Simulation summary

- Y₂ZrIn₃ in P4/mmm, #123: r2SCAN lightness in the CIE L*a*b* color space 76, a* coordinate in CIELAB color space 0.00, b* coordinate in CIELAB colour space 2, colour coordinate C* (CIELAB) 2
- SrPtTe in P63/mmc: r²SCAN+rVV10 lightness in the CIE L*a*b* color space 71, a* coordinate in CIELAB color space 1, b* coordinate in CIELAB colour space 6, colour coordinate C* (CIELAB) 6
- InBi₃ in C222, #21: r²SCAN+rVV10 lightness in the CIE L*a*b* color space 93, a* coordinate in CIELAB color space 0.00, b* coordinate in CIELAB colour space 2, colour coordinate C* (CIELAB) 2
- SrHfRh₂ in P4/mmm, #123: r2SCAN lightness in the CIE L*a*b* color space 73, a* coordinate in CIELAB color space 2, b* coordinate in CIELAB colour space 5, colour coordinate C* (CIELAB) 5
- CoPtSe₄ in C2/m, #12: r²SCAN+rVV10 lightness in the CIE L*a*b* color space 76, a* coordinate in CIELAB color space -2, b* coordinate in CIELAB colour space -3, colour coordinate C* (CIELAB) 4
- TaNb₂C₂ in Immm, #71: r2SCAN lightness in the CIE L*a*b* color space 77, a* coordinate in CIELAB color space 1, b* coordinate in CIELAB colour space 2, colour coordinate C* (CIELAB) 2
- Nb₄AlSnC₂ in P6̄m2, #187: r2SCAN lightness in the CIE L*a*b* color space 74, a* coordinate in CIELAB color space 0.00, b* coordinate in CIELAB colour space -2, colour coordinate C* (CIELAB) 2
- Ca2Au2Ga3 in C2/m: r2SCAN lightness in the CIE L*a*b* color space 83, a* coordinate in CIELAB color space 3, b* coordinate in CIELAB colour space -1, colour coordinate C* (CIELAB) 3
- SrNiIrB₂ in I4̄m2, #119: r2SCAN lightness in the CIE L*a*b* color space 72, a* coordinate in CIELAB color space -2, b* coordinate in CIELAB colour space 8, colour coordinate C* (CIELAB) 8
- Fe₃Al in P4/mmm, #123: r2SCAN lightness in the CIE L*a*b* color space 78, a* coordinate in CIELAB color space 0.00, b* coordinate in CIELAB colour space 0.00, colour coordinate C* (CIELAB) 1
- BaMgZn₂Ge₂ in P3̄m1, #164: r2SCAN lightness in the CIE L*a*b* color space 77, a* coordinate in CIELAB color space -1, b* coordinate in CIELAB colour space -2, colour coordinate C* (CIELAB) 2
- PtInGa2 in Cmcm: r2SCAN lightness in the CIE L*a*b* color space 86, a* coordinate in CIELAB color space -1, b* coordinate in CIELAB colour space 3, colour coordinate C* (CIELAB) 3